Computed values

ScBaLiS3 (space group Cmcm, no. 63) by r2SCAN → magnitude of C_Q(Ba) 24.6 MHz, highest pure quadrupole resonance frequency of barium 12.4 MHz, scandium electric field gradient (V_zz) 0.88 ×10²¹ V/m², Sc-site field-gradient asymmetry parameter 0.03, magnitude of C_Q(Sc) 4.68 MHz, highest pure quadrupole resonance frequency of scandium 1.00 MHz
strontium hydride fluoride (space group Pnma, no. 62) by r2SCAN → VB1–VB2 splitting 0.00 eV
W7Ti (space group P4/mmm, no. 123) by r2SCAN → dω_max/dP 1.6 cm-1/GPa, −d ln ω_max/d ln V 1.49, lowest mode Grüneisen constant from 50 cm-1 upwards 1.2, bulk modulus 291 GPa
AlBiSr2Se5 (space group Cmc2_1, no. 36) by r²SCAN+rVV10 → hole effective mass along the a axis 0.58 m₀, m_h* (∥ c) 0.76 m₀, hole eff. mass (b direction) 2.1 m₀
Zn2Cu2Ca3P4 (space group P-3m1, no. 164) by r2SCAN → dω_max/dP 5.0 cm-1/GPa, −d ln ω_max/d ln V 1.17, lowest mode Grüneisen constant from 50 cm-1 upwards 0.34, bulk modulus 76 GPa
Mn5PbBr12 (space group C2/m, no. 12) by r²SCAN+U+rVV10 → convex hull distance ΔE_hull 19 meV/atom, density ρ 4.70 g/cc, formation energy with SOC -1.187 eV/atom
AlPd5 (space group P-62m, no. 189) by r2SCAN → small-sphere absorption in water over the 400–700 nm range 18 μm²/μm³, small-sphere absorption in water over the 700–1350 nm range 4.1 μm²/μm³
krypton (space group P6_3/mmc, no. 194) by PET-OMat-S+D3(BJ) (machine-learned potential) → min. optical phonon freq. at Γ (imag. as negative) 18.71 1/cm
zircon-type hafnium silicate, B_Si–N_O by HSE06 (remark: B_Si–N_O(+4) has rearranged away from the named sites) → E_bind (energy released on pairing) for B_Si^{0} + N_O^{4+} -> (B_Si-N_O)^{4+} 4.50 eV
SnGe2As4 (space group P-42m, no. 111) by r²SCAN+rVV10 → B/G 1.74, longitudinal sound velocity v_L 4.15 km s⁻¹, transverse sound velocity 2.37 km s⁻¹, average speed of sound 2.63 km s⁻¹, Debye temperature (Θ_D) 269 K, minimum lattice contribution to the thermal conductivity 0.58 W/mK
Pd5Ta (space group Cmmm, no. 65), (010)-oriented surface by r2SCAN → work function φ 4.4 eV
InCa2Br5 (space group Cmcm, no. 63) by r²SCAN+rVV10 → convex hull distance ΔE_hull 31 meV/atom, cohesive energy of the solid 3.69 eV/atom, density ρ 3.75 g/cc